Calculated properties

NiGe3Se2Te2 (Cm), using the SnGe3Se2Te2 cell parameters | GGA-PBEsol | mean distance to the nearest neighbour: 2.546 Å | mean distance from the Ni site to its 6 nearest neighbours: 2.782 Å
PtCaBa (P4/nmm), (100) slab, film thickness 4.7 Å | r2SCAN+rVV10 | work function: 2.34 eV
Mo2O8S (P21) | r2SCAN+U | energy above hull: 5 meV/atom | density: 3.75 g/cm³
PtPd2W (I4/mmm), ε_biax = +1.5% in the (001) plane | EAM (force field) | energy relative to the unstrained cell: 2.663 meV/atom | mean in-plane stress, positive in tension: 1.679 GPa
ZrAt2Br (Cmcm) | r2SCAN+rVV10 | field gradient Vzz (Br): -9.31 ×10²¹ V/m² | field gradient's asymmetry (Br): 0.66 | quadrupole coupling size (Br): 69.5 MHz | highest NQR line (Br): 37.2 MHz
Cu3GaS4 (I-42m) | r²SCAN | bulk modulus: 88 GPa
B20 CoSi (P213), P_{i} | r²SCAN (remark: with the framework broken) | binding energy of one added P atom: -6.24 eV
Al2FeCr3 (P4mm) | r²SCAN | unscreened plasma energy of free electrons: 1.76 eV | least unscreened plasma energy over polarisations: 1.56 eV | lowest plasmon: 17.89 eV | sunlight absorbed by an opaque piece: 47 % | daylight through a 10 nm film: 20 % | width of hyperbolic range: 0.00 eV
cubic BaZrO3(100) with an orthorhombic SrZrO3(010) overlayer | r2SCAN+rVV10 | work of separation: 2.74 J/m² | shortest distance across: 2.07 Å | interface dipole: -1.27 eV
Fe7Ge (R-3m) | r²SCAN | net moment: 2.24 μB per atom
ZrTeS (Pm) | r2SCAN+rVV10 | colour CIELAB (L*): 67 | colour CIELAB (a*): -2 | colour CIELAB (b*): 3 | colour CIELAB (C*): 4
SrZnGe3 (I4mm) | r²SCAN | nearest neighbours (Zn–Ge): 2.51 Å | nearest neighbours (Sr–Ge): 3.38 Å